Within DFT (PBEsol), PtS2 (space group #58) is found to have a heat of formation of -0.23 eV per atom. Experimentally, PtS2 (P-3m1) has a formation enthalpy of -108.8 kJ/mol. PdHg2 (space group #123) was studied in r2SCAN+rVV10, where its magnetic moment equals 0.00 Bohr magnetons per atom.